First-principles data

Task: estimate the r2SCAN+rVV10 with HSE06 band edges result for a Hf(0001) contact to 1L-HfSe₂ (remark: this method failed a lab check: a barrier's change between two contacts, against spectra).
Answer: n-type barrier height 0.126 eV and p-type barrier height 1.01 eV

Q: What does r2SCAN with HSE06 band edges give for GdSi on GaP(110) (remark: this method failed a lab check: a barrier's change between two contacts on one III–V crystal; this method failed a lab check: a barrier's change between two nitrides or other such compounds on Si or Ge; 4f levels left out)?
A: The n-type barrier height is 1.56 eV and the p-type barrier height is 0.674 eV.

Task: estimate the r2SCAN with HSE06 band edges result for YGa6 on InAlAs2(001) (remark: this method failed its lab check).
Answer: n-type barrier height 0.11 eV and p-type barrier height 1.25 eV

Task: estimate the r2SCAN+rVV10 with HSE06 band edges result for a Td-WTe₂ contact to 1L-TiS₃ (remark: this method failed a lab check: a barrier's change between two contacts, against spectra).
Answer: n-type barrier height 0.36 eV and p-type barrier height 0.755 eV

Task: estimate the r2SCAN+rVV10 with HSE06 band edges result for Pm3̄m ScAl₃(111) on top of R3̄m MgAl₂Se₄(0001) (remark: this method failed a lab check: a barrier's change between two metals on one substrate).
Answer: n-type barrier height 0.54 eV and p-type barrier height 1.42 eV

Q: What does r2SCAN with HSE06 band edges give for Ni5Ga3 on c-BN(001) (remark: this method failed its lab check)?
A: The n-type barrier height is 3.07 eV and the p-type barrier height is 2.71 eV.

Task: estimate the r2SCAN+rVV10 with HSE06 band edges result for P63/mmc NbSe2(0001) on I41/amd YVO4(100) (remark: this method failed a lab check: a barrier's change between two metals on one substrate).
Answer: n-type barrier height 1.80 eV and p-type barrier height 2.65 eV

Q: What does r2SCAN+rVV10 with HSE06 band edges give for P4/mcc NbTe₄(100) on top of P4₂/mnm SnO₂(110) (remark: this method failed a lab check: a barrier's change between two metals on one substrate)?
A: The n-type barrier height is -0.30 eV and the p-type barrier height is 3.16 eV.

Q: What does r2SCAN+rVV10 with HSE06 band edges give for I4/mmm Y₂BiO₂(001) on top of P6₃/mmc AgCoO₂(101̄2) (remark: this method failed a lab check: a barrier's change between two metals on one substrate)?
A: The n-type barrier height is 0.86 eV and the p-type barrier height is 1.93 eV.

Q: What does r²SCAN give for C_Si substitutional impurity at the ZrSi₂(010)∥Si(001) interface (1.69 × 10¹⁴ atoms per square centimeter) (remark: another sort of site lies lower; a lone dopant may differ; an idealized interface; this method failed its lab check)?
A: The n-type Schottky barrier height is 0.36 eV and the Schottky barrier height for holes is 0.42 eV.

Task: estimate the r2SCAN+rVV10 with HSE06 band edges result for R3̄m PdCoO₂(0001) on top of P3̄m1 Ge₂Sb₂Te₅(0001) (remark: this method failed a lab check: a barrier's change between two metals on one substrate).
Answer: n-type barrier height 0.03 eV and p-type barrier height 0.30 eV

Task: estimate the r2SCAN+rVV10 with HSE06 band edges result for P63/mmc Mg(10-11) on F-43m SiC(110) (remark: this method failed a lab check: a barrier's change between two metals on one substrate).
Answer: n-type barrier height 0.81 eV and p-type barrier height 1.41 eV
In experiments on Mg on SiC (6H), the Schottky barrier for electrons is 0.3 eV (n-type, Si-face, I-V).